DFT results

The H interstitial in Y6SeO12 [R-3, rhombohedral] was studied in r2SCAN with HSE06 band edges, where its ZPL (h⁺ capture at q = -1) equals 2.08 eV, its structural relaxation energy after a defect of charge -1 captures a hole equals 0.76 eV, its mean energy of the phonons coupled to hole capture by a centre of charge -1 equals 59 meV, its lower bound on the HR factor for hole capture at charge -1 equals 12.9, its classical hole capture barrier from the configuration coordinate diagram (initial charge -1) equals 0.57 eV and its E_em (radiative h⁺ capture, initial charge -1) equals 1.31 eV.
Within r2SCAN+rVV10, K3HoTm2S6 [C2/m, monoclinic] is found to have a mean Bader atomic volume of potassium of 20.4 Å3, a mean Bader atomic volume of holmium of 15.2 Å3, a mean Bader atomic volume of thulium of 14.4 Å3 and a mean Bader atomic volume of sulfur of 32.0 Å3.
Within HSE06 hybrid DFT, Zn vacancy in CdZnSe2 [I-42d] (remark: further charges may be stable) is found to have a transition level (2+/0) above E_v of 0.38 eV, a transition level (2+/0) below E_c of 1.52 eV, an acceptor level (0/-) above E_v of 0.72 eV, an acceptor level (0/-) below E_c of 1.18 eV, a double acceptor level (-/2-) above E_v of 0.74 eV and a double acceptor level (-/2-) below E_c of 1.16 eV.
Within r2SCAN+rVV10 with HSE06 band edges, the TiO2(100) [P4_2/mnm]/Ca4P2O(001) [I4/mmm] heterojunction is found to have a valence band offset ΔE_v (positive if lower in Ca4P2O) of -2.73 eV and a conduction band offset ΔE_c (positive if lower in Ca4P2O) of -1.39 eV.
CaAgO2 [Cmme, orthorhombic] was studied in r2SCAN meta-GGA, where its interband contribution to ε_2 at 3 eV equals 1.7 and its interband contribution to ε_2 at 5 eV equals 1.9.
Within r2SCAN meta-GGA, CaMgPtGa2 [Imm2] is found to have an E_f of -0.69 eV per atom.
Within anisotropic Eliashberg theory in PBEsol, SrCa3Al4Si4 [P-6m2, hexagonal] is found to have an anisotropic Eliashberg T_c of 9.0 K.
CsAuCaTe2 [Cmme, orthorhombic] was studied in HSE06 hybrid DFT, where its calculated minimum vertical band gap equals 2.737 eV.
BiMnSe2Br [C2/m, monoclinic] was studied in r2SCAN+rVV10 shifted to the HSE06 gap, where its calculated offset of the absorption onset above the band gap equals 0.32 eV, its lowest photon energy with direct absorption coefficient α_dir ≥ 10 μm⁻¹ equals 2.66 eV, its linear absorption coefficient (direct transitions, 589 nm) equals 0.011 per μm and its theoretical maximum power conversion efficiency of a 0.5 μm thick solar cell from direct absorption equals 14.6 %.
LaNi4Zn [Cmmm] was studied in r2SCAN meta-GGA, where its plasma energy equals 4.16 eV, its Fermi velocity v_F (rms) equals 3.88 ×10⁵ m/s, its ρ_0 × λ equals 11.6 ×10⁻¹⁶ Ω m², its lowest free-carrier plasma energy equals 3.93 eV, its maximum Drude plasma frequency equals 4.47 eV and its ρ × λ (best axis) equals 10.1 ×10⁻¹⁶ Ω m².
Within r2SCAN meta-GGA, Sc3MgPd2 [P4/mmm, tetragonal] is found to have an interband contribution to ε_2 at 0.5 eV of 52, an interband contribution to ε_2 at 0.75 eV of 31, an interband contribution to ε_2 at 1 eV of 20, an interband contribution to ε_2 at 1.25 eV of 16, an interband contribution to ε_2 at 1.5 eV of 13 and an interband contribution to ε_2 at 2 eV of 9.9.
Li3YS3 [R-3] was studied in r2SCAN meta-GGA, where its n-type DOS effective mass equals 4.3 mₑ, its conduction band effective density of states N_c at 300 K equals 2.2e+20 cm⁻³, its ΔE to next CB equals 0.19 eV, its hole eff. mass equals 0.94 mₑ, its hole DOS effective mass equals 1.3 mₑ and its N_v at 300 K equals 3.5e+19 cm⁻³.
Ga7Al24CrN32 [Cm, monoclinic] was studied in r2SCAN meta-GGA, where its cell volume per atom equals 10.7 Å^3/atom.
Within r2SCAN meta-GGA, YRh2Ga2 [I4/mmm, tetragonal] is found to have a principal EFG component V_zz at the Y site of -7.42 ×10²¹ V/m², a (V_xx − V_yy)/V_zz at the Y site of 0.00, a principal EFG component V_zz at the Rh site of 3.27 ×10²¹ V/m², a (V_xx − V_yy)/V_zz at the Rh site of 0.00, a principal EFG component V_zz at the Ga site of 1.90 ×10²¹ V/m² and a (V_xx − V_yy)/V_zz at the Ga site of 0.00.
ZrTi4Rh5 [P4/mmm, tetragonal] was studied in r2SCAN meta-GGA, where its mean Bader atomic volume of zirconium equals 14.9 Å3, its mean Bader atomic volume of titanium equals 9.3 Å3 and its mean Bader atomic volume of rhodium equals 20.2 Å3.
Within HSE06 + spin-orbit coupling, the In0.5625Ga0.4375As0.3125P0.6875/In0.75Ga0.25P interface, coherently strained to (110)-oriented GaAs is found to have a conduction band offset ΔE_c (positive if lower in In0.5625Ga0.4375As0.3125P0.6875) of 0.022 eV, a valence band offset ΔE_v (positive if lower in In0.75Ga0.25P) of 0.142 eV, a calculated E_g(In0.5625Ga0.4375As0.3125P0.6875) of 1.457 eV and a calculated E_g(In0.75Ga0.25P) of 1.621 eV.
Within r2SCAN+rVV10 with HSE06 band edges, C replacing P in Sr2ZnP2 [Cmc2_1, orthorhombic] (site 4a at 0 0.17 0.72, in the growth that favours it most) is found to have an energy of formation for net charge 0 with the electron chemical potential at the VBM of 2.69 eV and an energy of formation for net charge -1 with the electron chemical potential at the VBM of 3.11 eV.
Y3Al5O12(110) [Ia-3d] with a Lu(10-11) [P6_3/mmc] overlayer was studied in r2SCAN+rVV10, where its d_min (film–substrate) equals 2.09 Å.
CdZnS2 [Cm] was studied in r2SCAN meta-GGA (remark: signs depend on the cell's orientation), where its piezoelectric tensor component e31 equals 0.07 C/m², its piezoelectric tensor component e32 equals -0.19 C/m², its piezoelectric tensor component e33 equals 0.10 C/m² and its piezoelectric tensor component e35 equals -0.15 C/m².
Rb5NpS6 [C2/m, monoclinic] was studied in r2SCAN shifted to the HSE06 gap + spin-orbit coupling, where its n(0) equals 2.15, its clamped-ion dielectric permittivity ε(∞) equals 4.62, its refractive index n (λ = 589 nm) equals 2.27, its Δn(λ → ∞) equals 0.019, its optical birefringence at 589 nm equals 0.021 and its lowest photon energy with direct absorption coefficient α_dir ≥ 1 μm⁻¹ equals 1.70 eV.
Within HSE06 hybrid DFT, B on Si's site next to Mg on Si's site in β-Si3N4 [P63/m] (remark: shallow levels aren't counted) is found to have a most negative thermodynamically stable charge state of -3 e.
BaHf2O5 [C2/m] was studied in HSE06 hybrid DFT, where its calculated smallest direct band-gap energy E_g,dir equals 5.47 eV, its calculated band gap including spin-orbit coupling equals 5.11 eV and its calculated E_g^dir (with SOC) equals 5.45 eV.
Li2AgSn [F-43m] was studied in r2SCAN meta-GGA, where its bulk elastic modulus equals 52 GPa.
Within r2SCAN meta-GGA, BaMnTaN3 [I4mm, tetragonal] is found to have a largest atomic magnetic moment of 2.31 μ_B, a magnetization of 0.00 T and an energy by which FM order is favored over the best competing order of -167 meV per magnetic atom.